First-principles data

r2SCAN+U and HSE06 gives MoO(PO₄) (space group Cc, no. 9) a maximum squared thickness-shear coupling factor of 22.5 %, a maximum effective transverse piezoelectric coefficient e_31,f of 1.40 C/m2 and a max. energy harvesting FoM of 17.7 GPa. r2SCAN+U gives CaLaMnNbO₆ (space group Pc, no. 7) an elastic tensor component C46 of 0.8 GPa. r2SCAN+rVV10 gives PbSe (space group Cm, no. 8) a Pb-projected ⟨ω_ph⟩ of 64 cm-1 and a Se-projected ⟨ω_ph⟩ of 116 cm-1. r2SCAN gives Ti₂Ni₂Ag (space group P4/mbm, no. 127) a bare plasma frequency ω_pl of 3.24 eV, a √⟨v_F²⟩ of 2.55 ×10⁵ m/s, a ρ_0λ product of 13.9 ×10⁻¹⁶ Ω m², a min. plasma freq. of 2.92 eV, a maximum plasma energy ħω_p of 3.80 eV and a ρλ along the most favorable axis of 12.1 ×10⁻¹⁶ Ω m². r2SCAN+rVV10 gives CsCuS₆ (space group P-1, no. 2) a Cs 5p PDOS per atom integrated over occupied states of 6.0, a centre of gravity of the occupied Cs 5p states with respect to the top of the valence band of -8.79 eV, a Cu 3d PDOS per atom integrated over occupied states of 9.7, a centre of gravity of the occupied Cu 3d states with respect to the top of the valence band of -2.17 eV, a S 3p PDOS per atom integrated over occupied states of 4.3 and a centre of gravity of the occupied S 3p states with respect to the top of the valence band of -4.35 eV. r2SCAN+rVV10 shifted to the HSE06 gap gives C₁₇H₁₅BF₂N₂O₂ (space group P-1, no. 2) a refractive index n (λ → ∞) of 2.04, a high-frequency dielectric constant of 4.15, a real refractive index (589 nm) of 2.52, a birefringence Δn at long wavelengths of 1.114, a birefringence at a wavelength of 589 nm of 2.066 and a photon energy hν at the 1 per micron onset of direct absorption of 2.53 eV. r2SCAN gives SrIrPdGa2 (space group P4/nmm) an optical absorption per unit volume of a small spherical particle in water between 400 and 700 nm of 25 μm²/μm³ and an optical absorption per unit volume of a small spherical particle in water between 700 and 1350 nm of 5.3 μm²/μm³. AM05 gives Pd₃Mg (space group R-3m, no. 166) an average volume per atom of 15 A^3/atom.